crystal & symmetry & case & functional & remark & result \\
\hline
Ba$_{2.3}$Sr$_{0.7}$V$_2$O$_8$ & R-3m & randomly substituted solid solution & r²SCAN & - & mixing energy 6.0 meV/atom; interaction parameter 0.145 eV per shared site; density 5.01 g/cm³; volume above Vegard's law 0.2 % \\
Ti$_{0.5}$Sc$_{0.5}$Te & P6$_3$/mmc & randomly substituted solid solution & r2SCAN+rVV10 & - & mixing energy -8.4 meV/atom; interaction parameter -0.067 eV per shared site; density 5.97 g/cm³; volume above Vegard's law 0.9 % \\
Nb$_2$Al$_{0.25}$In$_{0.75}$C & P6$_3$/mmc & randomly substituted solid solution & r²SCAN & - & mixing energy 7.8 meV/atom; interaction parameter 0.167 eV per shared site; density 7.78 g/cm³; volume above Vegard's law 0.2 % \\
Ti$_2$In$_{0.75}$Ga$_{0.25}$N & P6$_3$/mmc & randomly substituted solid solution & r²SCAN & - & mixing energy 7.0 meV/atom; interaction parameter 0.149 eV per shared site; density 6.35 g/cm³; volume above Vegard's law 0.0 % \\
Sn$_{0.756}$Ge$_{0.244}$Te & Fm-3m & randomly substituted solid solution & r2SCAN+rVV10 & The cell didn't keep the structure that is given, since the atoms of one kind of site moved 0.12 Å together, so its values are those of a distorted form & mixing energy 5.5 meV/atom; interaction parameter 0.060 eV per shared site; density 6.31 g/cm³; volume above Vegard's law 2.2 % \\
Ba$_2$LaNb$_{0.75}$Bi$_{0.25}$O$_6$ & C2/m & randomly substituted solid solution & r²SCAN & - & mixing energy 1.1 meV/atom; interaction parameter 0.058 eV per shared site; density 6.39 g/cm³; volume above Vegard's law 0.0 % \\
TiSc3Co4Ge7 & I4/mmm & random alloy & r²SCAN & - & mixing energy 2.8 meV/atom; interaction parameter 0.056 eV per shared site; net spin moment 0.00 μB/atom; density 6.96 g/cm³; volume above Vegard's law 0.0 % \\
ZrO1.5S0.5 & P21/c & random alloy & r²SCAN & The cell didn't keep the structure that is given, since its atoms moved up to 1.5 Å from their sites, so its values are those of a distorted form & mixing energy 166.5 meV/atom; interaction parameter 1.332 eV per shared site; density 5.06 g/cm³; volume above Vegard's law 4.6 % \\